| Formula | Symmetry | Functional | Remark | Result |
|---|---|---|---|---|
| octalithium silicate | #185 | r2SCAN | signs depend on the cell's orientation | piezoelectric polarisation per unit strain, e15 -0.05 C/m2; piezoelectric polarisation per unit strain, e31 -0.10 C/m2; piezoelectric polarisation per unit strain, e33 -0.12 C/m2 |
| Bi2PtRuZr2 | #122 | r2SCAN | signs depend on the cell's orientation | piezoelectric polarisation per unit strain, e14 0.59 C/m2; piezoelectric polarisation per unit strain, e36 0.82 C/m2 |
| BaSiTeO6 | #149 | r2SCAN | signs depend on the cell's orientation | piezoelectric polarisation per unit strain, e14 -0.13 C/m2; piezoelectric polarisation per unit strain, e22 -0.24 C/m2 |
| ordered Sn0.5Ge0.5Se2 | #112 | r2SCAN+rVV10 and r2SCAN | signs depend on the cell's orientation | piezoelectric polarisation per unit strain, e14 0.03 C/m2; piezoelectric polarisation per unit strain, e36 0.11 C/m2 |
| Al2GaCu3Se6 | #5 | r2SCAN | signs depend on the cell's orientation | piezoelectric polarisation per unit strain, e34 0.03 C/m2; piezoelectric polarisation per unit strain, e36 0.02 C/m2 |
| ZnHg2S3 | #156 | r2SCAN | signs depend on the cell's orientation | piezoelectric polarisation per unit strain, e15 -0.29 C/m2; piezoelectric polarisation per unit strain, e22 -0.39 C/m2; piezoelectric polarisation per unit strain, e31 -0.27 C/m2; piezoelectric polarisation per unit strain, e33 0.50 C/m2 |
| calcium tellurite | #4 | r2SCAN | signs depend on the cell's orientation | piezoelectric polarisation per unit strain, e14 0.00 C/m2; piezoelectric polarisation per unit strain, e16 -0.15 C/m2; piezoelectric polarisation per unit strain, e21 -0.06 C/m2; piezoelectric polarisation per unit strain, e22 0.15 C/m2; piezoelectric polarisation per unit strain, e23 0.09 C/m2; piezoelectric polarisation per unit strain, e25 0.05 C/m2 |
| NbTl3S4 | #217 | r2SCAN+rVV10 and r2SCAN | signs depend on the cell's orientation | piezoelectric polarisation per unit strain, e14 -0.50 C/m2 |
| silver tetraiodomercurate(II) | #111 | r2SCAN+rVV10 and r2SCAN | signs depend on the cell's orientation | piezoelectric polarisation per unit strain, e14 -0.34 C/m2; piezoelectric polarisation per unit strain, e36 -0.33 C/m2 |
| ordered In0.75Al0.25As | #215 | r2SCAN+rVV10 and r2SCAN | signs depend on the cell's orientation | piezoelectric polarisation per unit strain, e14 -0.05 C/m2 |